Computed values

## C16H28N2NiO8 (P-1)
r2SCAN+rVV10 results
principal component of the electric field gradient at the nitrogen site: -7.72 ×10²¹ V/m²
asymmetry parameter η of the N EFG tensor: 0.03
magnitude of the N quadrupole coupling constant: 3.82 MHz
highest nuclear quadrupole resonance frequency of nitrogen: 2.89 MHz
principal component of the electric field gradient at the nickel site: 15.1 ×10²¹ V/m²
asymmetry parameter η of the Ni EFG tensor: 0.02

## Pd4PtTa2 (C2/m)
DFT-r2SCAN results
Ta 5d contribution to N(E_F) in states per eV per Ta atom: 0.79
Pd 4d contribution to N(E_F) in states per eV per Pd atom: 0.19
Pt 5d contribution to N(E_F) in states per eV per Pt atom: 0.28

## α-FeP4, Ge substitutional on P, reduced coordinates (0.07, 0.72, 0.86), position 4e
r2SCAN with HSE06 band edges results
zero-phonon line for electron capture in charge state 0: 1.23 eV
lattice reorganization energy λ (e⁻ capture, initial q = 0): 0.32 eV
average phonon energy for electron capture in charge state 0: 37 meV
S (Huang–Rhys, lower bound) for e⁻ capture at q = 0: 8.4
classical electron capture barrier for charge state 0: 0.66 eV
PL band maximum ħω_max for radiative capture of a CBM electron in charge state 0: 0.91 eV

## AgCuNiF6 (P-31c)
r2SCAN+U results
shear modulus μ: 19.8 GPa
elastic modulus: 54.4 GPa
lateral contraction ratio ν: 0.37
density ρ: 4.98 g/cm^3
bulk modulus −V(∂P/∂V): 64.4 GPa
A_U: 0.63

## Mg2ZrO4 (C2/m), holes
HSE06 with spin–orbit coupling results
maximum PF/τ at 300 K: 13 ×10¹⁰ W/(m K² s)
maximum PF/τ at 600 K: 42 ×10¹⁰ W/(m K² s)
maximum PF/τ at 900 K: 61 ×10¹⁰ W/(m K² s)

## Cl6CsPu (P-31c)
r2SCAN+rVV10 shifted to the HSE06 gap results
n_o(589 nm): 1.97
c-axis refractive index at 589 nm: 1.96

## GaInO6Te (P-31c), 300 K
DFT-r2SCAN results
phonon frequency at 50% of cumulative κ_lat (grain size 100 nm): 97 cm-1
phonon frequency at 90% of cumulative κ_lat (grain size 100 nm): 239 cm-1

## S4SeTeZn6 (P3m1)
DFT-HSE06 results
computed band-gap energy: 1.18 eV